Calculated properties

GeSi3C4 (P3m1, #156); GGA-PBEsol; volume of the unit cell: 85.66 Å³; number of atoms in the cell: 8; volume per atom: 10.71 Å³
LiTa(BO3)2 (R-3, #148); HSE06; volume of the unit cell (hexagonal axes, Z = 3): 300.0 Å³
WSi7C8 (P3m1, #156); PET-OMat-S (machine-learned potential); volume of the unit cell: 172.6 Å³; number of formula units Z: 1; volume per atom: 10.79 Å³
Al3Fe (Pm-3m, #221); PET-OMAD-S (machine-learned potential); volume of the unit cell: 53.35 Å³; number of formula units Z: 1; volume per atom: 13.34 Å³
CoNiPtCu4 (C2/c, #15); EAM (force field); volume of the unit cell (28 atoms): 323.2 Å³
zinc-blende GeC; GGA-PBEsol; volume of the unit cell: 95.06 Å³; number of formula units Z: 4; volume per atom: 11.88 Å³
Ru2Ir (Cmcm, #63); GGA-PBEsol; volume of the unit cell: 325.9 Å³; number of formula units Z: 8
K2CdO2 (I4/mmm, #139); GGA-PBE; volume of the unit cell: 223.8 Å³; number of formula units Z: 2
CsRbCaFeH6 (P3m1, #156); GGA-PBEsol; volume of the unit cell (10 atoms): 180.6 Å³; volume per atom: 18.06 Å³
CsAuHgTe2 (Cmme, #67); GGA-PBEsol; volume of the unit cell (Z = 4): 718.2 Å³
Cs2HgSn3Se8 (P212121, #19); B3LYP (remark: it relaxed far from the starting structure); volume of the unit cell (56 atoms): 2353 Å³
Pb4S3Se (Pmmm, #47); r²SCAN; volume of the unit cell: 219.1 Å³; number of formula units Z: 1
TlCeBr4 (C2/c, #15); r2SCAN+U; volume of the unit cell (24 atoms): 916.3 Å³; volume per atom: 38.18 Å³
NiPtPb2 (P-3m1, #164); HSEsol; volume of the unit cell (Z = 1): 78.36 Å³
γ-CuBr (F-43m, #216); GFN1-xTB (tight binding); volume of the unit cell: 196.0 Å³; number of atoms in the cell: 8
Pd2Au3 (C2/m, #12); PET-OMat-S (machine-learned potential); volume of the unit cell: 168.2 Å³; number of atoms in the cell: 10
Ca2LaVO6 (P21/c); PBE+U; volume of the unit cell: 269.2 Å³; number of atoms in the cell: 20; volume per atom: 13.46 Å³
HfNbSn2S4Se4 (P-1, #2); rVV10; volume of the unit cell: 296.1 Å³; number of formula units Z: 1
Zr3Ag3Cu2 (P-62m, #189); EAM (force field) (remark: doubtful: it relaxed to a cell whose proportions differ from the given one's by over 8%); volume of the unit cell (Z = 1): 143.5 Å³; volume per atom: 17.94 Å³
LaSc5Al4 (P4/mmm); r²SCAN; volume of the unit cell: 214.8 Å³; number of atoms in the cell: 10; volume per atom: 21.48 Å³
Sr2CuO3 (Immm, #71); r2SCAN+U+rVV10; volume of the unit cell (Z = 2): 171.8 Å³
Cs3K2NaSb2 (P2/m, #10); GGA-PBE; volume of the unit cell: 765.1 Å³; number of formula units Z: 2
Mn2SSe2 (R-3m, #166); rVV10; volume of the unit cell (hexagonal axes): 295.4 Å³; number of formula units Z: 3
GaAlSb2 (R3m); LDA; volume of the unit cell (hexagonal axes): 337.1 Å³; number of formula units Z: 3
α-Ga2O3; r2SCAN+SOC; volume of the unit cell (hexagonal axes): 289.2 Å³; number of atoms in the cell: 30
hexagonal Ni2In; LAK; volume of the unit cell: 86.85 Å³; number of atoms in the cell: 6; volume per atom: 14.47 Å³
K4InBr5 (I4/m, #87); r2SCAN+D4; volume of the unit cell (Z = 2): 724.7 Å³
KAgVF6 (F-43m, #216); GGA-PBE; volume of the unit cell: 641.1 Å³; number of formula units Z: 4
MnTe (P63/mmc, #194); MACE-MPA-0 (machine-learned potential); volume of the unit cell (Z = 2): 95.69 Å³
TiC (P3m1, #156); PET-MAD-S 1.6 (machine-learned potential); volume of the unit cell (10 atoms): 113.2 Å³
CdZn3Se2Te2 (Pm); r²SCAN; volume of the unit cell: 215.6 Å³; number of atoms in the cell: 8
Sc6UO12 (R-3); MACE-MPA-0+D3(BJ) (machine-learned potential); volume of the unit cell (hexagonal axes, 57 atoms): 680.4 Å³